Q: What does r²SCAN+rVV10 and r²SCAN give for Rb2Ba6Sb5HO (space group I4/mcm)?
A: The ν of the strongest IR band is 954 cm⁻¹, the intensity of the strongest IR band is 4108 km/mol, the total integrated IR intensity is 9499 km/mol and the ω_LO,max is 988 cm⁻¹.

Q: What does r²SCAN+rVV10 and r²SCAN give for P2Te4O13 (space group P21/c)?
A: The ν of the strongest IR band is 847 cm⁻¹, the intensity of the strongest IR band is 1176 km/mol, the total integrated IR intensity is 20718 km/mol and the ω_LO,max is 1192 cm⁻¹.

Q: What does PBEsol+U give for Cu2O4P (space group P-1)?
A: The ν of the strongest IR band is 956 cm⁻¹, the intensity of the strongest IR band is 798 km/mol, the total integrated IR intensity is 4337 km/mol and the ω_LO,max is 1170 cm⁻¹.

Task: estimate the r²SCAN result for BaAl2Si2O8 (space group P-3).
Answer: ν of the strongest IR band 928 cm⁻¹, intensity of the strongest IR band 3559 km/mol, total integrated IR intensity 8628 km/mol and ω_LO,max 1264 cm⁻¹

Task: estimate the r²SCAN result for BNOSr (space group P21/c).
Answer: ν of the strongest IR band 1246 cm⁻¹, intensity of the strongest IR band 633 km/mol, total integrated IR intensity 3278 km/mol and ω_LO,max 1345 cm⁻¹

Task: estimate the r²SCAN+rVV10 and r²SCAN result for Ag2CdSSe3Si (space group Cm).
Answer: ν of the strongest IR band 480 cm⁻¹, intensity of the strongest IR band 557 km/mol, total integrated IR intensity 1893 km/mol and ω_LO,max 503 cm⁻¹

Q: What does r²SCAN+rVV10 and r²SCAN give for β-BiCsS2?
A: The ν of the strongest IR band is 263 cm⁻¹, the intensity of the strongest IR band is 336 km/mol, the total integrated IR intensity is 1435 km/mol and the ω_LO,max is 326 cm⁻¹.

Task: estimate the r²SCAN result for GeRuS (space group Pmn21).
Answer: ν of the strongest IR band 340 cm⁻¹, intensity of the strongest IR band 307 km/mol, total integrated IR intensity 1413 km/mol and ω_LO,max 438 cm⁻¹

Task: estimate the r²SCAN result for LiMo2O8Tl3 (space group P63mc).
Answer: ν of the strongest IR band 807 cm⁻¹, intensity of the strongest IR band 2727 km/mol, total integrated IR intensity 8796 km/mol and ω_LO,max 979 cm⁻¹

Task: estimate the r²SCAN and HSE06 result for Y3MnGaS7 (space group P63).
Answer: ν of the strongest IR band 196 cm⁻¹, intensity of the strongest IR band 1166 km/mol, total integrated IR intensity 6094 km/mol and ω_LO,max 404 cm⁻¹

Q: What does r²SCAN give for Mg3SSe2 (space group Immm)?
A: The ν of the strongest IR band is 215 cm⁻¹, the intensity of the strongest IR band is 591 km/mol, the total integrated IR intensity is 3016 km/mol and the ω_LO,max is 355 cm⁻¹.

Q: What does r²SCAN+U and HSE06 give for Ba2ClCo2F7 (space group P21/m)?
A: The ν of the strongest IR band is 433 cm⁻¹, the intensity of the strongest IR band is 364 km/mol, the total integrated IR intensity is 2630 km/mol and the ω_LO,max is 511 cm⁻¹.